Simulation summary

| Formula | Symmetry | Method | Formation enthalpy [eV/atom] |
|---|---|---|---|
| Ca2O6ScTa | P4/mmm | PBEsol | -3.15 |
| AsMoNi | P-62m | PBEsol | -0.27 |
| BiNa2Te4Y | P2/m | PBEsol | -0.91 |
| GeHfNi | Pnma | r2SCAN | -0.77 |